Compound, Functional, Remark, Result
4H SiC (11-20)/AlN (11-20) interface, r2SCAN+rVV10 with HSE06 band edges, -, E_v(SiC) - E_v(AlN) 2.00 eV; E_c(SiC) - E_c(AlN) -0.50 eV
ScF3 (110)/ZnAl2S4 (110) interface, r2SCAN+rVV10 with HSE06 band edges, -, E_v(ScF3) - E_v(ZnAl2S4) -4.83 eV; E_c(ScF3) - E_c(ZnAl2S4) 0.547 eV
ZnGeO3 (0001)/In2Ge2O7 (010) interface, r2SCAN+rVV10 with HSE06 band edges, -, E_v(ZnGeO3) - E_v(In2Ge2O7) -0.165 eV; E_c(ZnGeO3) - E_c(In2Ge2O7) 0.420 eV
Pnma MgB4(001) on Pnma BaCO3(100), r2SCAN+rVV10 with HSE06 band edges, -, E_v(MgB4) - E_v(BaCO3) 3.95 eV; E_c(MgB4) - E_c(BaCO3) -1.64 eV
Bi2MgO6 (110)/BAs (110) interface, r2SCAN+rVV10 with HSE06 band edges, -, E_v(Bi2MgO6) - E_v(BAs) -1.56 eV; E_c(Bi2MgO6) - E_c(BAs) -2.25 eV
ScPO4 (100)/Si (111) interface, r2SCAN+rVV10 with HSE06 band edges, -, E_v(ScPO4) - E_v(Si) -4.89 eV; E_c(ScPO4) - E_c(Si) 0.704 eV
Pnma Sb2S3(101) on P4mm PbTiO3(100), r2SCAN+rVV10 with HSE06 band edges, -, E_v(Sb2S3) - E_v(PbTiO3) 1.01 eV; E_c(Sb2S3) - E_c(PbTiO3) -0.0580 eV
ZrS3 (001)/InAs (110) interface, r2SCAN+rVV10 with HSE06 band edges, -, E_v(ZrS3) - E_v(InAs) -1.34 eV; E_c(ZrS3) - E_c(InAs) 0.34 eV
MgCl2 (0001)/SnSe (100) [Pnma] interface, r2SCAN+rVV10 with HSE06 band edges, -, E_v(MgCl2) - E_v(SnSe) -4.34 eV; E_c(MgCl2) - E_c(SnSe) 1.67 eV
Pm-3m SrTiO3(110) on Pnma MoO3(100), r2SCAN+rVV10 with HSE06 band edges, -, E_v(SrTiO3) - E_v(MoO3) 2.15 eV; E_c(SrTiO3) - E_c(MoO3) 2.28 eV
"CuGaSe2 (103)/CuInSe2 (103) interface, coincidence cell 2", r2SCAN+rVV10, not checked against measurements, E_v(CuGaSe2) - E_v(CuInSe2) 0.01 eV; E_c(CuGaSe2) - E_c(CuInSe2) 0.56 eV
SrCO3 (001)/ScAlN2 (100) [wurtzite (11-20)] interface, r2SCAN+rVV10 with HSE06 band edges, -, E_v(SrCO3) - E_v(ScAlN2) -3.32 eV; E_c(SrCO3) - E_c(ScAlN2) -1.12 eV
"GaP (110)/orthorhombic BaTiO3 (100) interface, coincidence cell 2", r2SCAN+rVV10 with HSE06 band edges, -, E_v(GaP) - E_v(BaTiO3) 2.88 eV; E_c(GaP) - E_c(BaTiO3) 1.58 eV
GeS (100)/AlInP2 (100) [zincblende (110)] interface, r2SCAN+rVV10 with HSE06 band edges, -, E_v(GeS) - E_v(AlInP2) 0.49 eV; E_c(GeS) - E_c(AlInP2) -0.01 eV
AlGaN2 (010) [wurtzite (10-10)]/Cu2O (111) interface, r2SCAN+rVV10 with HSE06 band edges, -, E_v(AlGaN2) - E_v(Cu2O) -1.13 eV; E_c(AlGaN2) - E_c(Cu2O) 1.30 eV
BeO (11-20)/SiC (110) [F-43m] interface, r2SCAN+rVV10 with HSE06 band edges, -, E_v(BeO) - E_v(SiC) -3.21 eV; E_c(BeO) - E_c(SiC) 4.16 eV
K2PdCl6 (110)/GaAs (110) interface, r2SCAN+rVV10 with HSE06 band edges, -, E_v(K2PdCl6) - E_v(GaAs) -1.81 eV; E_c(K2PdCl6) - E_c(GaAs) -0.981 eV
CaIn2P2 (0001)/CdAs2 (100) interface, r2SCAN+rVV10 with HSE06 band edges, -, E_v(CaIn2P2) - E_v(CdAs2) 0.674 eV; E_c(CaIn2P2) - E_c(CdAs2) 0.906 eV
"CdSnP2 (100)/InGaP2 (001) [zincblende (100)] interface, coincidence cell 4", r2SCAN+rVV10 with HSE06 band edges, not checked against measurements, E_v(CdSnP2) - E_v(InGaP2) 0.01 eV; E_c(CdSnP2) - E_c(InGaP2) -0.57 eV
P-3m1 MgI2(0001) on P-3m1 CaMg2As2(0001), r2SCAN+rVV10 with HSE06 band edges, -, E_v(MgI2) - E_v(CaMg2As2) -3.58 eV; E_c(MgI2) - E_c(CaMg2As2) -1.28 eV
Ar (110)/CaSnF6 (01-12) interface, r2SCAN+rVV10 with HSE06 band edges, -, E_v(Ar) - E_v(CaSnF6) 0.528 eV; E_c(Ar) - E_c(CaSnF6) 2.97 eV
MgTe (10-10)/Sr2PdO3 (101) interface, r2SCAN+rVV10 with HSE06 band edges, -, E_v(MgTe) - E_v(Sr2PdO3) 0.720 eV; E_c(MgTe) - E_c(Sr2PdO3) 1.80 eV
TiS3 (001)/AlF3 (11-20) interface, r2SCAN+rVV10 with HSE06 band edges, -, E_v(TiS3) - E_v(AlF3) 7.93 eV; E_c(TiS3) - E_c(AlF3) -1.73 eV
KNdTe2 (10-14)/LaOBr (001) interface, r2SCAN+rVV10 with HSE06 band edges, 4f levels left out, E_v(KNdTe2) - E_v(LaOBr) 3.22 eV; E_c(KNdTe2) - E_c(LaOBr) -0.213 eV